compound	space group	case	method	remark	result
L12 TiPt3	-	-	r2SCAN meta-GGA	-	critical temperature T_c (Coulomb pseudopotential μ* = 0.10) 0.00 K; critical temperature T_c (Coulomb pseudopotential μ* = 0.16) 0.00 K
KSnSb	#186	temperature: 300, bands: hse06, carriers: electrons, doping: 19	phonons at Γ and the response to a field (r2SCAN+rVV10)	-	ε_s (AMSET input) 11.9; effective phonon energy for polar optical scattering 17 meV
Sr3AsBi	#59	-	GW (G0W0 from r2SCAN)	-	computed min. direct gap 1.421 eV
AgAuP3	#12	-	r2SCAN meta-GGA	By 300 K the gap moves by over half of itself, which is too much for a theory of second order	isotropic average of the static dielectric tensor 16.0; average polar optical phonon energy ħω_po 8 meV; mean energy of the phonon modes ⟨E_ph⟩ 28 meV
Nb3Rh	Pm-3n	-	r2SCAN meta-GGA	-	⟨v_F²⟩^(1/2) 0.44 ×10⁶ m/s; electron–phonon coupling-weighted log-average phonon energy ħω_log 18 meV; Allen–Dynes root-mean-square phonon frequency ω_2 19 meV; λ⟨ω²⟩ 150 meV²; energy below which phonons contribute 50% of the EPC constant λ 17 meV; maximum phonon energy 36 meV
Sr5N2Se2	C2/m	-	HSE06 hybrid DFT	-	computed VBM–CBM gap 1.55 eV
RbPdIO6	P312	-	r2SCAN meta-GGA	-	electron effective mass 3.50 mₑ
C24H31KN4O16	#2	-	r2SCAN+rVV10	-	electric field gradient V_zz at K 2.09 ×10²¹ V/m²; η of the EFG at K 0.75; K quadrupolar coupling constant C_Q (absolute value) 3.04 MHz; position of the highest-frequency peak in the potassium NQR spectrum 1.66 MHz
Sr2MgPt7P3	#119	-	r2SCAN meta-GGA	-	average volume of strontium atoms by Bader partitioning 15.8 Å^3; average volume of magnesium atoms by Bader partitioning 5.2 Å^3; average volume of platinum atoms by Bader partitioning 20.8 Å^3; average volume of phosphorus atoms by Bader partitioning 15.0 Å^3
BaNi4Au8	#139	-	r2SCAN meta-GGA	-	density of states at the Fermi level with spin-orbit coupling 0.56 per eV per atom
AgCrSnSe3	Cmcm	-	r2SCAN meta-GGA	-	electron effective mass along the a axis 1.6 mₑ; electron effective mass along the c axis 1.8 mₑ; electron effective mass along b 3.3 mₑ
amorphous Ge18Ga5Te77	-	-	r2SCAN+rVV10	a learned potential made the glass; this method failed its lab check; its conductivities tend to be low	thermal conductivity (Allen-Feldman, 100 K) 0.122 W/(m·K); thermal conductivity (Allen-Feldman, 150 K) 0.126 W/(m·K); thermal conductivity (Allen-Feldman, 200 K) 0.127 W/(m·K); thermal conductivity (Allen-Feldman, 250 K) 0.128 W/(m·K); thermal conductivity (Allen-Feldman, 400 K) 0.129 W/(m·K); thermal conductivity (Allen-Feldman, 500 K) 0.129 W/(m·K)